Computed values

Within r2SCAN, Li2Ge2O5 (space group Ccc2, No. 37) is found to have an ε_inf of 2.74, a lowest optical phonon frequency at Γ of 92 cm^-1, a highest Γ-point phonon frequency including LO–TO splitting of 1031 cm^-1 and a mean polar phonon frequency of 265 cm^-1.

Within r2SCAN, NaAs4O6Br (space group P6/mmm, No. 191) is found to have an ε_inf of 3.75.